DFT results

| Crystal | Symmetry | Case | Functional | Remark | Result |
|---|---|---|---|---|---|
| Ag10Si3S11 | P-1 | interstitial Ag | r²SCAN with HSE06 band edges | - | (+/0) donor level above the valence band 1.99 eV; (+/0) donor level below the conduction band 0.02 eV |
| HfZrO4 | Pc | La on Zr's site next to Y on Hf's site, an ordered alloy | HSE06 | the host may rearrange around La_Zr–Y_Hf(+2); the host may rearrange around La_Zr–Y_Hf(+1) | (2+/+) double donor level above the valence band 0.47 eV; (2+/+) double donor level below the conduction band 5.12 eV |
| AlN | - | defect pair of an Al vacancy and Hf incorporated on the Al sublattice (VAl–HfAl) | PBE0 | - | (2+/+) double donor level above the valence band 0.48 eV; (+/0) donor level above the valence band 1.44 eV; (0/-) acceptor level above the valence band 2.39 eV; (-/2-) double acceptor level above the valence band 2.81 eV |
| BaGa2Se4 | Cccm | interstitial Se | r²SCAN+rVV10 with HSE06 band edges | - | (2+/0) transition level above the valence band 0.91 eV; (2+/0) transition level below the conduction band 1.90 eV; (0/-) acceptor level above the valence band 2.48 eV; (0/-) acceptor level below the conduction band 0.33 eV |
| cubic spinel ZnIn2O4 | - | O interstitial (O_i) | HSE06 | - | (+/0) donor level above the valence band 1.33 eV; (+/0) donor level below the conduction band 1.62 eV |
| corundum (Al2O3) | - | defect pair of an O interstitial and Si incorporated on the Al sublattice (O_i–Si_Al) | PBE0 | - | (2+/+) double donor level above the valence band 1.12 eV; (+/-) transition level above the valence band 4.30 eV; (-/3-) transition level above the valence band 7.73 eV |
| Sr2ZnS3 | Pnma | Fe on Zn's site | HSE06 | - | (+/0) donor level above the valence band 1.05 eV; (+/0) donor level below the conduction band 2.33 eV; (0/-) acceptor level above the valence band 2.98 eV; (0/-) acceptor level below the conduction band 0.40 eV |
| ZnGaON | Pca2_1, orthorhombic | antisite O on the N sublattice (ON) | HSE06 | - | (+/0) donor level above the valence band 2.65 eV; (+/0) donor level below the conduction band 0.03 eV |
| Rb2NaHoF6 | I4/m | interstitial H | HSE06 | 4f levels left out | (+/-) transition level above the valence band 6.27 eV; (+/-) transition level below the conduction band 2.62 eV |
| C15H13F | Cc | H vacancy, site 4a at 0.3 0.29 0.17 | HSE06 | - | (+/0) donor level above the valence band 0.49 eV; (+/0) donor level below the conduction band 3.73 eV; (0/-) acceptor level above the valence band 3.07 eV; (0/-) acceptor level below the conduction band 1.15 eV |
| BiB3O6 | Pca21 | Ge on B's site, site 4a at 0.0 0.82 0.08 | r²SCAN with HSE06 band edges | - | (+/-) transition level above the valence band 4.07 eV; (+/-) transition level below the conduction band 1.30 eV |
| zircon-type YAsO4 | - | O interstitial (O_i) | r²SCAN with HSE06 band edges | - | (-/2-) double acceptor level above the valence band 3.35 eV; (-/2-) double acceptor level below the conduction band 2.76 eV |
| Mg2InPN4 | Pmn21 | In on N's site, site 4b at 0.21 0.82 0.1 | DD-RSH-CAM | further charges may be stable | (+/0) donor level above the valence band 2.89 eV; (+/0) donor level below the conduction band 1.01 eV; (0/-) acceptor level above the valence band 3.61 eV; (0/-) acceptor level below the conduction band 0.30 eV |
| Li5AlO4 | Pbca, orthorhombic | F incorporated on the O sublattice (FO), 8c position, (x, y, z) = (0.23, 0.24, 0.75) | r²SCAN with HSE06 band edges | - | (+/0) donor level above the valence band 5.64 eV; (+/0) donor level below the conduction band 0.98 eV; (0/-) acceptor level above the valence band 5.69 eV; (0/-) acceptor level below the conduction band 0.94 eV |
| AgCu2PS4 | I-42m | Zn on Cu's site | r²SCAN with HSE06 band edges | further charges may be stable | (+/-) transition level above the valence band 1.95 eV; (+/-) transition level below the conduction band 0.58 eV |
| ordered inverse spinel Zn2TiO4 | - | O vacancy (VO), 8d site (0.02, 0.26, 0.25) | HSE06 | further charges may be stable | (2+/0) transition level above the valence band 2.91 eV; (2+/0) transition level below the conduction band 1.25 eV |
| NdOCl | P4/nmm, tetragonal | C incorporated on the O sublattice (CO) | HSE06 | further charges may be stable; 4f levels left out | (4+/2+) transition level above the valence band 2.33 eV; (4+/2+) transition level below the conduction band 3.74 eV; (2+/+) double donor level above the valence band 2.93 eV; (2+/+) double donor level below the conduction band 3.14 eV; (+/-) transition level above the valence band 3.43 eV; (+/-) transition level below the conduction band 2.64 eV |
| KCuS | Pnma | Mn on Cu's site | HSE06 | - | (+/0) donor level above the valence band 1.26 eV; (+/0) donor level below the conduction band 1.68 eV |
| BaMg2P2 | P-3m1, trigonal | K incorporated on the Ba sublattice (KBa) | HSE06 | - | (0/-) acceptor level above the valence band 0.05 eV; (0/-) acceptor level below the conduction band 1.74 eV |
| CdBeS2 | Pna2_1, orthorhombic | Cd vacancy (VCd) | r²SCAN with HSE06 band edges | further charges may be stable | (-/2-) double acceptor level above the valence band 1.38 eV; (-/2-) double acceptor level below the conduction band 2.22 eV |
| Ti3GeO8 | C222, orthorhombic | F incorporated on the O sublattice (FO), at fractional coordinates (0.25, 0.46, 0.75), position 8l | r²SCAN with HSE06 band edges | further charges may be stable | (+/0) donor level above the valence band 3.68 eV; (+/0) donor level below the conduction band 0.28 eV |
| HfSe3 | P2_1/m, monoclinic | F incorporated on the Se sublattice (FSe), Wyckoff 2e, x = 0.74, y = 0.25, z = 0.45 | r²SCAN+rVV10 with HSE06 band edges | - | (+/0) donor level above the valence band 0.90 eV; (+/0) donor level below the conduction band 0.04 eV |
| ordered Mg0.5Cd0.5Se | R3m, rhombohedral | H at an interstitial site (H_i) | r²SCAN+rVV10 with HSE06 band edges | - | (+/-) transition level above the valence band 1.53 eV; (+/-) transition level below the conduction band 0.78 eV |
| amorphous Y2O3 | - | interstitial Na, mean over sites | r2SCAN | the same calculation in HSE06 failed its lab check; a learned potential made the glass | (+/0) donor level above the valence band 3.84 eV |